DFT results

rhombohedral C3S; DFT-r2SCAN; mean linear thermal expansivity at 1000 K: 10.8 10⁻⁶/K; mean linear thermal expansivity at 1300 K: 10.9 10⁻⁶/K
Zr₃AlC₂ MAX phase; DFT-r2SCAN; mean linear thermal expansivity at 1000 K: 8.0 10⁻⁶/K; mean linear thermal expansivity at 1300 K: 8.1 10⁻⁶/K
γ-magnesium orthogermanate; DFT-r2SCAN; mean linear thermal expansivity at 1000 K: 9.5 10⁻⁶/K; mean linear thermal expansivity at 1300 K: 9.6 10⁻⁶/K
Al4SiC4 in P63mc; DFT-r2SCAN; mean linear thermal expansivity at 200 K: 3.1 10⁻⁶/K; mean linear thermal expansivity at room temperature: 4.7 10⁻⁶/K; mean linear thermal expansivity at 400 K: 5.8 10⁻⁶/K; mean linear thermal expansivity at 500 K: 6.4 10⁻⁶/K; mean linear thermal expansivity at 700 K: 7.0 10⁻⁶/K; mean linear thermal expansivity at 1000 K: 7.4 10⁻⁶/K [experiment: linear thermal expansion coefficient 6.2 10⁻⁶/K]
TaZn₂ in No. 194; DFT-r2SCAN; mean linear thermal expansivity at 100 K: 7.0 10⁻⁶/K; mean linear thermal expansivity at 200 K: 9.6 10⁻⁶/K; mean linear thermal expansivity at room temperature: 10.3 10⁻⁶/K; mean linear thermal expansivity at 400 K: 10.5 10⁻⁶/K; mean linear thermal expansivity at 500 K: 10.7 10⁻⁶/K; mean linear thermal expansivity at 700 K: 10.8 10⁻⁶/K